| Compound | Space group | Functional | Field gradient Vzz (La) [×10²¹ V/m²] | Field gradient's asymmetry (La) | Quadrupole coupling size (La) [MHz] | Highest NQR line (La) [MHz] | Field gradient Vzz (Cu) [×10²¹ V/m²] | Field gradient's asymmetry (Cu) |
|---|---|---|---|---|---|---|---|---|
| La2CuN2 | I4/mmm | r²SCAN | 17.5 | 0.00 | 87.4 | 18.7 | -8.55 | 0.00 |